First-principles data

When a Ga vacancy defect in monoclinic strontium gallate in P21/c (site 4e at 0.3 0.59 0.89, in the growth that favours it most) is calculated with r2SCAN with HSE06 band edges, the formation energy for E_F in the middle of the band gap is 4.73 eV. We ran r2SCAN+D3(BJ) on tetragonal lithium indate in I-42d and found that its m_e* is 0.34 m0. We ran r2SCAN+rVV10 on tetragonal GaRu8 in I4/mmm and found that its heat of formation is 0.03 eV atom⁻¹. We ran r2SCAN+U on LiZnFeF6 in P321 and found that its atomic volume is 10.7 Å³ per atom. We ran strained cells' levels (r2SCAN, without spin-orbit coupling) on Se11S in P2 (temperature: 600, bands: hse06, carriers: holes, doping: 19) and found that its hole deformation potential Ξ_h is 2.2 eV. When tetragonal Ti3P in I-4 is calculated with r2SCAN, the heat of formation is -0.91 eV atom⁻¹. We ran r2SCAN+rVV10 on CuMoO4 in C2/c and found that its highest spin magnetic moment among all atomic sites is 0.655 Bohr magnetons. We ran PBEsol on tetragonal Ag2SrBaTe2F2 in P4mm and found that its elastic modulus C13 is 41.07 GPa, its elastic modulus C33 is 54.57 GPa, its elastic modulus C44 is 22.98 GPa, its Poisson's ratio (Voigt–Reuss–Hill average) is 0.321, its longitudinal wave velocity of the polycrystalline aggregate is 3.425 km s⁻¹ and its transverse wave speed c_T in a polycrystalline solid is 1.759 km s⁻¹. When Ag2Co3F8 in C2/m is calculated with r2SCAN+U, the n(Ag 4d) per atom summed over filled states is 9.9, the normalized first moment of the occupied Ag 4d projected density of states about the VBM is -1.15 eV, the n(Co 3d) per atom summed over filled states is 7.1, the normalized first moment of the occupied Co 3d projected density of states about the VBM is -2.47 eV, the n(F 2p) per atom summed over filled states is 5.7 and the normalized first moment of the occupied F 2p projected density of states about the VBM is -4.29 eV. We ran r2SCAN on hexagonal AlZr5Sb3 in P63/mcm and found that its DOS at the Fermi level is 0.46 per eV per atom. When orthorhombic Y2AsO in Pmmn is calculated with r2SCAN, the heat of formation is -2.48 eV atom⁻¹. We ran PBEsol on rhombohedral NbLaCa2O6 in R3 (at 16 GPa) and found that its minimum optical phonon frequency ω_min at the Γ point (imaginary modes negative) is 148.8 1/cm, its direction-averaged optical dielectric constant is 4.750, its long-wavelength index of refraction (isotropic average) is 2.179 and its double refraction (n_e − n_o) is -0.071. When rhombohedral tantalum(IV) telluride in R3m is calculated with r2SCAN+rVV10, the n(Ta 5d) per atom summed over filled states is 4.0, the normalized first moment of the occupied Ta 5d projected density of states about the VBM is -2.31 eV, the n(Te 5s) per atom summed over filled states is 1.8, the normalized first moment of the occupied Te 5s projected density of states about the VBM is -11.12 eV, the n(Te 5p) per atom summed over filled states is 4.2 and the normalized first moment of the occupied Te 5p projected density of states about the VBM is -2.77 eV. When LiIn2S3Br in R-3m is calculated with r2SCAN, the zz component of the Li electric-field-gradient tensor in its principal axis system is 0.155 ×10²¹ V/m², the η_Q(Li) is 0.00, the magnitude of C_Q(Li) is 0.150 MHz, the highest pure quadrupole resonance frequency of lithium is 0.075 MHz, the zz component of the S electric-field-gradient tensor in its principal axis system is -4.63 ×10²¹ V/m² and the η_Q(S) is 0.13. When 99Ru Mössbauer spectroscopy of tetragonal PtRuYSi2 in I-4m2 is calculated with r2SCAN, the Ru isomer shift relative to Ru metal is -0.40 mm/s, the quadrupole coupling eQV_zz at the Ru site is -0.30 mm/s, the zz component of the Ru electric-field-gradient tensor in its principal axis system is -3.92 ×10²¹ V/m² and the η_Q(Ru) is 0.00. We ran r2SCAN+U shifted to the HSE06 gap on Mn2SnV3(PO4)6 in P1 and found that its refractive index at 589 nm at 46° to the c axis is 1.49, its refractive index at 589 nm at 44° to the c axis is 1.64 and its principal refractive index at 589 nm (33° from b) is 1.82. We ran Boltzmann equation in the hybrid HSE06 on alpha-ZrBa2F8 (temperature: 300) and found that its average phonon broadening relative to mode frequency at 300 K from the BTE with the HSE06 hybrid functional is 10.07 %. We ran mBEEF on hexagonal niobium(IV) sulfide in P-6m2 and found that its D(E) averaged from about 0.4 eV below to about 0.4 eV above E_F is 0.689 states/eV per atom. We ran r2SCAN on tetragonal Co4CeB4 in P42/nmc and found that its B–B nearest-neighbor distance is 1.75 Å, its shortest Co–B distance is 2.07 Å and its shortest Ce–Co distance is 2.84 Å. We ran r2SCAN on monoclinic ordered Cd0.8Hg0.2Te in Cm and found that its atomic volume is 35.3 Å³ per atom. When the (100) surface of orthorhombic ZrY in Pbcm is calculated with PBEsol, the electron work function is 2.78 eV. We ran r2SCAN on baddeleyite-type NbON in P21/c and found that its maximum eigenvalue of the hole effective-mass tensor is 5.51 m0, its separation ΔE between the top valence band and the next lower band at the hole band edge is 0.30 eV, its smallest energy separation to the next band among states near the valence band maximum is 0.00 eV and its magnitude of the exchange splitting of the valence band edge is 0.00 eV. We ran HSE06+SOC on electrons in AgSnAsTe3 in P21/m and found that its Seebeck coefficient S at T = 600 K and doping concentration 1e+18 cm⁻³ is -405 uV/K, its Seebeck coefficient S at T = 600 K and doping concentration 1e+19 cm⁻³ is -404 uV/K, its Seebeck coefficient S at T = 600 K and doping concentration 1e+20 cm⁻³ is -218 uV/K and its Seebeck coefficient S at T = 600 K and doping concentration 1e+21 cm⁻³ is -72 uV/K. When a-Al0.34Ta0.34Hf0.32O2 is calculated with r2SCAN (remark: a learned potential made the glass), the ε(0) is 14.564.